Computed values

Calculations on Y4Bi2NbSbS14 in C2/m with SevenNet-0 (machine-learned potential) yield a volume of the conventional unit cell (Z = 2) of 1077 Å³.
With r²SCAN, we obtain for Co4Pd4PtRu4 in I4/m (remark: doubtful) a conventional cell volume of 352.5 Å³ and a number of atoms in the cell of 26.
With HISS, we obtain for NpCl3 in P63/m a unit cell volume of 206.3 Å³ and a number of formula units Z of 2.
With PBEsol, we obtain for KLiBi2O6 in R3 a volume of the conventional unit cell (hexagonal axes) of 410.7 Å³ and a number of formula units Z of 3.
Calculations on Ba2CBi in C2 with r²SCAN+rVV10 yield a unit-cell volume of 1094 Å³ and a number of atoms in the cell of 32.
Calculations on K3RhO4 in P-1 with r²SCAN yield a cell volume V of 272.0 Å³ and a number of formula units Z of 2.
Calculations on SiP in P-3m1 with HSE06 yield a cell volume V of 92.84 Å³ and a number of formula units Z of 2.
Calculations on Ag5Ni2V3O12 in C2 with r²SCAN+U yield a cell volume V of 612.5 Å³, a number of atoms in the cell of 44 and a volume per atom of 13.92 Å³.